Formula, Symmetry, Functional, Remark, Result
eta-Ta₂N₃, Pnma, HSE06 + spin-orbit coupling, -, "Sc (undoped, 300 K) 12 μV/K; Sc (undoped, 600 K) 26 μV/K; Sc (undoped, 900 K) 44 μV/K"
BaSb₂, P2₁/m, r2SCAN + spin-orbit coupling, "The undoped crystal's own electrons and holes change the coefficient by 10 μV/K or more up to 10²⁰ per cm³ at 300 K, up to 10²⁰ at 600 K and up to 10²⁰ at 900 K, and the second set's often at heavier doping and lower temperature too. Those values, of which some even have their sign reversed, hang on the overlap, and on giving electrons and holes the same relaxation time. r2SCAN can close a real gap", "Seebeck coefficient S of the undoped material in its most conductive direction at 300 K -66 μV/K; Seebeck coefficient S of the undoped material in its most conductive direction at 600 K -74 μV/K; Seebeck coefficient S of the undoped material in its most conductive direction at 900 K -69 μV/K; S (undoped, second-best conducting axis, 300 K) 47 μV/K; S (undoped, second-best conducting axis, 600 K) 62 μV/K; S (undoped, second-best conducting axis, 900 K) 47 μV/K"
ScBiS₃, P2₁/m, r2SCAN + spin-orbit coupling, "The undoped crystal's own electrons and holes change the coefficient by 10 μV/K or more up to 10¹⁸ per cm³ at 900 K, and the second set's often at heavier doping and lower temperature too. Those values hang on the gap, and on giving electrons and holes the same relaxation time. r2SCAN usually makes a gap too narrow. HSE06 gives these bands a gap of 1.39 eV", S_undoped(600 K) 37 μV/K
chalcopyrite-type BeSiP₂, -, HSE06 + spin-orbit coupling, -, "Seebeck coefficient along a at zero doping and T = 900 K -104 μV/K; Sc (undoped, 900 K) -122 μV/K"
ordered GeTe₀.₈Se₀.₂, I4/mmm, HSE06 + spin-orbit coupling, -, Seebeck coefficient along a at zero doping and T = 300 K 349 μV/K; Seebeck coefficient along a at zero doping and T = 600 K 220 μV/K; Seebeck coefficient along a at zero doping and T = 900 K 149 μV/K
CaBiO3, P21/c, r2SCAN + spin-orbit coupling, "The undoped crystal's own electrons and holes change the coefficient by 10 μV/K or more up to 10¹⁹ per cm³ at 900 K, and the second set's often at heavier doping and lower temperature too. Those values hang on the gap, and on giving electrons and holes the same relaxation time. r2SCAN usually makes a gap too narrow. HSE06 gives these bands a gap of 1.44 eV", "Seebeck coefficient S of the undoped material in its most conductive direction at 900 K -47 μV/K; S (undoped, second-best conducting axis, 600 K) -283 μV/K; S (undoped, second-best conducting axis, 900 K) -254 μV/K; S (undoped, third-best conducting axis, 600 K) -798 μV/K; S (undoped, third-best conducting axis, 900 K) -514 μV/K"
AuAsS, Pca2₁, r2SCAN + spin-orbit coupling, "The undoped crystal's own electrons and holes change the coefficient by 10 μV/K or more up to 10¹⁸ per cm³ at 600 K and up to 10¹⁹ at 900 K, and the second set's often at heavier doping and lower temperature too. Those values hang on the gap, and on giving electrons and holes the same relaxation time. r2SCAN usually makes a gap too narrow. HSE06 gives these bands a gap of 0.84 eV", "Sc (undoped, 300 K) -369 μV/K; Sc (undoped, 600 K) -204 μV/K; Sc (undoped, 900 K) -133 μV/K"
ordered CdTe₀.₈S₀.₂, R3m, r2SCAN + spin-orbit coupling, "The undoped crystal's own electrons and holes change the coefficient by 10 μV/K or more up to 10¹⁸ per cm³ at 600 K and up to 10¹⁹ at 900 K, and the second set's often at heavier doping and lower temperature too. Those values hang on the gap, and on giving electrons and holes the same relaxation time. r2SCAN usually makes a gap too narrow. HSE06 gives these bands a gap of 0.84 eV", "Seebeck coefficient along a at zero doping and T = 300 K -191 μV/K; Seebeck coefficient along a at zero doping and T = 600 K -138 μV/K; Seebeck coefficient along a at zero doping and T = 900 K -119 μV/K; Sc (undoped, 300 K) -917 μV/K; Sc (undoped, 600 K) -510 μV/K; Sc (undoped, 900 K) -356 μV/K"
ordered SnSe₀.₂₅S₀.₇₅, Pm, r2SCAN + spin-orbit coupling, "The undoped crystal's own electrons and holes change the coefficient by 10 μV/K or more up to 10¹⁸ per cm³ at 900 K, and the second set's often at heavier doping and lower temperature too. Those values hang on the gap, and on giving electrons and holes the same relaxation time. r2SCAN usually makes a gap too narrow. HSE06 gives these bands a gap of 0.99 eV", "Seebeck coefficient S of the undoped material in its most conductive direction at 900 K 52 μV/K; S (undoped, second-best conducting axis, 600 K) -368 μV/K; S (undoped, second-best conducting axis, 900 K) -272 μV/K; S (undoped, third-best conducting axis, 600 K) -881 μV/K; S (undoped, third-best conducting axis, 900 K) -676 μV/K"
HgGeSe, C2/m, HSE06 + spin-orbit coupling, -, S_undoped(300 K) -17 μV/K; S_undoped(600 K) -29 μV/K; S_undoped(900 K) -37 μV/K
MgSrBaP₂, Cmc2₁, HSE06 + spin-orbit coupling, -, "Seebeck coefficient along a at zero doping and T = 900 K -400 μV/K; b-axis Seebeck coefficient αb (undoped, T = 900 K) -285 μV/K; Sc (undoped, 900 K) -540 μV/K"
SnRhTe, P2₁/c, r2SCAN + spin-orbit coupling, "The undoped crystal's own electrons and holes change the coefficient by 10 μV/K or more up to 10¹⁸ per cm³ at 300 K, up to 10¹⁹ at 600 K and up to 10²⁰ at 900 K, and the second set's often at heavier doping and lower temperature too. Those values hang on the gap, and on giving electrons and holes the same relaxation time. r2SCAN usually makes a gap too narrow. HSE06 gives these bands a gap of 0.49 eV", S_undoped(300 K) 72 μV/K; S_undoped(600 K) 33 μV/K; S_undoped(900 K) 18 μV/K
BaYCuSe3, Cmcm, r2SCAN + spin-orbit coupling, "The undoped crystal's own electrons and holes change the coefficient by 10 μV/K or more up to 10¹⁸ per cm³ at 900 K, and the second set's often at heavier doping and lower temperature too. Those values hang on the gap, and on giving electrons and holes the same relaxation time. r2SCAN usually makes a gap too narrow. HSE06 gives these bands a gap of 1.68 eV", "Seebeck coefficient along a at zero doping and T = 600 K -313 μV/K; Seebeck coefficient along a at zero doping and T = 900 K -308 μV/K; b-axis Seebeck coefficient αb (undoped, T = 600 K) -362 μV/K; b-axis Seebeck coefficient αb (undoped, T = 900 K) -316 μV/K"
BiZnBa₂Sb, Cmc2₁, r2SCAN + spin-orbit coupling, "The undoped crystal's own electrons and holes change the coefficient by 10 μV/K or more up to 10¹⁸ per cm³ at 300 K, up to 10¹⁹ at 600 K and up to 10¹⁹ at 900 K, and the second set's often at heavier doping and lower temperature too. Those values, of which some even have their sign reversed, hang on the gap, and on giving electrons and holes the same relaxation time. r2SCAN usually makes a gap too narrow. HSE06 gives these bands a gap of 0.25 eV", "Seebeck coefficient along a at zero doping and T = 300 K 123 μV/K; Seebeck coefficient along a at zero doping and T = 600 K 62 μV/K; Seebeck coefficient along a at zero doping and T = 900 K -9 μV/K; b-axis Seebeck coefficient αb (undoped, T = 900 K) -11 μV/K"
Sr₃Ge₂N₂, P2₁/m, HSE06 + spin-orbit coupling, -, "S (undoped, third-best conducting axis, 300 K) -1 μV/K; S (undoped, third-best conducting axis, 600 K) -2 μV/K; S (undoped, third-best conducting axis, 900 K) -2 μV/K"
Bi₂BaO₅, Cmcm, HSE06 + spin-orbit coupling, -, S_undoped(300 K) -9 μV/K; S_undoped(600 K) -8 μV/K; S_undoped(900 K) -8 μV/K
SmBi2O4Cl, P4/mmm, r2SCAN + spin-orbit coupling, -, "Seebeck coefficient along a at zero doping and T = 900 K -608 μV/K; Sc (undoped, 900 K) -543 μV/K"
GaCuTe₂, R3m, r2SCAN + spin-orbit coupling, "The undoped crystal's own electrons and holes change the coefficient by 10 μV/K or more up to 10²⁰ per cm³ at 300 K, up to 10²¹ at 600 K and up to 10²¹ at 900 K, and the second set's often at heavier doping and lower temperature too. Those values, of which some even have their sign reversed, hang on the overlap, and on giving electrons and holes the same relaxation time. r2SCAN can close a real gap. HSE06 gives these bands no gap", S_undoped(300 K) -14 μV/K; S_undoped(600 K) -38 μV/K; S_undoped(900 K) -52 μV/K
Bi₂Ge₃S₆, C2/m, HSE06 + spin-orbit coupling, -, "Seebeck coefficient S of the undoped material in its most conductive direction at 300 K -298 μV/K; Seebeck coefficient S of the undoped material in its most conductive direction at 600 K -265 μV/K; Seebeck coefficient S of the undoped material in its most conductive direction at 900 K -201 μV/K; S (undoped, second-best conducting axis, 300 K) -16 μV/K; S (undoped, second-best conducting axis, 600 K) -193 μV/K; S (undoped, second-best conducting axis, 900 K) -202 μV/K"
Ca₃P₄, Fdd2, r2SCAN + spin-orbit coupling, "The undoped crystal's own electrons and holes change the coefficient by 10 μV/K or more up to 10¹⁹ per cm³ at 900 K, and the second set's often at heavier doping and lower temperature too. Those values hang on the gap, and on giving electrons and holes the same relaxation time. r2SCAN usually makes a gap too narrow. HSE06 gives these bands a gap of 1.47 eV", "Seebeck coefficient along a at zero doping and T = 600 K -220 μV/K; b-axis Seebeck coefficient αb (undoped, T = 600 K) -725 μV/K; b-axis Seebeck coefficient αb (undoped, T = 900 K) -521 μV/K; Sc (undoped, 600 K) -436 μV/K; Sc (undoped, 900 K) -315 μV/K"
Cu₂SrGeSe₄, Ama2, r2SCAN + spin-orbit coupling, "The undoped crystal's own electrons and holes change the coefficient by 10 μV/K or more up to 10¹⁹ per cm³ at 900 K, and the second set's often at heavier doping and lower temperature too. Those values hang on the gap, and on giving electrons and holes the same relaxation time. r2SCAN usually makes a gap too narrow. HSE06 gives these bands a gap of 1.70 eV", S_undoped(600 K) -253 μV/K; S_undoped(900 K) -186 μV/K
SrAg2Se2, P-3m1, HSE06 + spin-orbit coupling, -, S_undoped(900 K) -546 μV/K
hexagonal WSi₂, -, HSE06 + spin-orbit coupling, -, "Seebeck coefficient along a at zero doping and T = 300 K -80 μV/K; Seebeck coefficient along a at zero doping and T = 600 K -77 μV/K; Seebeck coefficient along a at zero doping and T = 900 K -62 μV/K; Sc (undoped, 300 K) -11 μV/K; Sc (undoped, 600 K) 43 μV/K; Sc (undoped, 900 K) 92 μV/K"
ordered Hg₀.₅Cd₀.₅S, R3m, HSE06 + spin-orbit coupling, -, "Seebeck coefficient along a at zero doping and T = 600 K -631 μV/K; Seebeck coefficient along a at zero doping and T = 900 K -399 μV/K; Sc (undoped, 600 K) -734 μV/K; Sc (undoped, 900 K) -463 μV/K"
InZnGeAs₃, Cm, r2SCAN + spin-orbit coupling, "The undoped crystal's own electrons and holes change the coefficient by 10 μV/K or more up to 10¹⁹ per cm³ at 300 K, up to 10¹⁹ at 600 K and up to 10²⁰ at 900 K, and the second set's often at heavier doping and lower temperature too. Those values, of which some even have their sign reversed, hang on the gap, and on giving electrons and holes the same relaxation time. r2SCAN usually makes a gap too narrow. HSE06 gives these bands a gap of 0.25 eV", S_undoped(300 K) -45 μV/K; S_undoped(600 K) -57 μV/K; S_undoped(900 K) -61 μV/K
SnCaBa₂Te₄, P2/m, r2SCAN + spin-orbit coupling, -, S_undoped(900 K) -668 μV/K
BaLi₂Si, Pmmn, HSE06 + spin-orbit coupling, -, "Seebeck coefficient along a at zero doping and T = 300 K 78 μV/K; Seebeck coefficient along a at zero doping and T = 600 K 90 μV/K; Seebeck coefficient along a at zero doping and T = 900 K 88 μV/K; b-axis Seebeck coefficient αb (undoped, T = 300 K) 87 μV/K; b-axis Seebeck coefficient αb (undoped, T = 600 K) 86 μV/K; b-axis Seebeck coefficient αb (undoped, T = 900 K) 76 μV/K"
ScBiO₄, Cmmm, r2SCAN + spin-orbit coupling, "The undoped crystal's own electrons and holes change the coefficient by 10 μV/K or more up to 10¹⁹ per cm³ at 900 K, and the second set's often at heavier doping and lower temperature too. Those values, of which some even have their sign reversed, hang on the gap, and on giving electrons and holes the same relaxation time. r2SCAN usually makes a gap too narrow. HSE06 gives these bands a gap of 1.80 eV", "Seebeck coefficient along a at zero doping and T = 600 K -530 μV/K; Seebeck coefficient along a at zero doping and T = 900 K -386 μV/K; b-axis Seebeck coefficient αb (undoped, T = 600 K) -473 μV/K; b-axis Seebeck coefficient αb (undoped, T = 900 K) -317 μV/K; Sc (undoped, 600 K) -532 μV/K; Sc (undoped, 900 K) -373 μV/K"
GeSb2Te4, R3m, HSE06 + spin-orbit coupling, -, S_undoped(300 K) 15 μV/K; S_undoped(600 K) 19 μV/K; S_undoped(900 K) 16 μV/K
AgScHfS4, Imma, HSE06 + spin-orbit coupling, -, "Seebeck coefficient along a at zero doping and T = 900 K -186 μV/K; b-axis Seebeck coefficient αb (undoped, T = 900 K) -324 μV/K; Sc (undoped, 900 K) 180 μV/K"
Pt₃Cs₂S₄, Fmmm, r2SCAN + spin-orbit coupling, -, "Seebeck coefficient along a at zero doping and T = 900 K -641 μV/K; b-axis Seebeck coefficient αb (undoped, T = 900 K) -322 μV/K; Sc (undoped, 900 K) -233 μV/K"
InMgCuTe₃, Cm, HSE06 + spin-orbit coupling, -, S_undoped(600 K) -587 μV/K; S_undoped(900 K) -355 μV/K